Within r2SCAN with HSE06 band edges, Mo(V) in triclinic Mg₂V₂O₇ (atomic position 2i: 0.46, 0.15, 0.36) (remark: further charges may be stable) is found to have a trap level Et − Ev (1+/0) of 3.14 eV.
Fe on Zn's site in kesterite Cu2ZnGeS4 (space group I-4) was studied in DD-RSH-CAM, where its trap level Et − Ev (1+/0) equals 0.10 eV and its trap depth Ec − Et (1+/0) equals 2.32 eV.
Within r2SCAN with HSE06 band edges, Li(Zn) in copper zinc aluminum selenide CuZn₂AlSe₄ (space group I4̄2m, no. 121) is found to have a trap level Et − Ev (0/1-) of 0.11 eV and a trap depth Ec − Et (0/1-) of 2.13 eV.
Ga on Ca's site in Ca6GaN5 (space group P63/mcm) was studied in r2SCAN with HSE06 band edges, where its trap level Et − Ev (1+/0) equals 1.60 eV and its trap depth Ec − Et (1+/0) equals 0.03 eV.
Within DD-RSH-CAM, V(As) in In₈As₇P (space group F4̄3m, no. 216) (Wyckoff position 4a (0, 0, 0)) (remark: further charges may be stable) is found to have a trap level Et − Ev (3+/1+) of 0.06 eV, a trap depth Ec − Et (3+/1+) of 0.52 eV, a trap level Et − Ev (1+/0) of 0.58 eV and a trap depth Ec − Et (1+/0) of 0.00 eV.
Within r2SCAN+rVV10 with HSE06 band edges, Te(Ga) in GaTeCl (space group Pnnm, no. 58) is found to have a trap level Et − Ev (1-/2-) of 1.95 eV, a trap depth Ec − Et (1-/2-) of 1.08 eV, a trap level Et − Ev (2-/3-) of 2.67 eV and a trap depth Ec − Et (2-/3-) of 0.36 eV.
Li(Zn) in magnesium zinc sulfide Mg₂ZnS₃ (space group Cc, no. 9) was studied in r2SCAN with HSE06 band edges (remark: further charges may be stable), where its trap level Et − Ev (0/1-) equals 1.01 eV and its trap depth Ec − Et (0/1-) equals 3.09 eV.
Within r2SCAN with HSE06 band edges, Ba on Cu's site in BaCuScS3 (space group Cmcm) is found to have a trap level Et − Ev (1+/0) of 1.74 eV and a trap depth Ec − Et (1+/0) of 0.03 eV.
Si vacancy in olivine-type Mg2SiS4 (space group Pnma) was studied in r2SCAN with HSE06 band edges (remark: further charges may be stable), where its trap level Et − Ev (2+/1+) equals 1.28 eV, its trap depth Ec − Et (2+/1+) equals 2.74 eV, its trap level Et − Ev (1+/0) equals 1.62 eV, its trap depth Ec − Et (1+/0) equals 2.41 eV, its trap level Et − Ev (3-/4-) equals 3.12 eV and its trap depth Ec − Et (3-/4-) equals 0.90 eV.
Within HSE06, Al(Be) in cadmium beryllium telluride Cd₃BeTe₄ (space group I4̄2m, no. 121) is found to have a trap level Et − Ev (1+/0) of 2.05 eV and a trap depth Ec − Et (1+/0) of 0.02 eV.
V(As) in LaYZn₂As₂O₂ (space group P4mm, no. 99) (Wyckoff position 1a (0, 0, 0.46)) was studied in DD-RSH-CAM, where its trap level Et − Ev (2-/3-) equals 1.61 eV and its trap depth Ec − Et (2-/3-) equals 0.17 eV.
Within DD-RSH-CAM, V(H) in C₂₀H₄F₁₀O₆ (space group P2₁/c, no. 14) (site multiplicity 4, Wyckoff letter e, coordinates 0.15 0.67 0.42) is found to have a trap level Et − Ev (1+/0) of 1.74 eV, a trap depth Ec − Et (1+/0) of 5.22 eV, a trap level Et − Ev (0/1-) of 5.42 eV and a trap depth Ec − Et (0/1-) of 1.54 eV.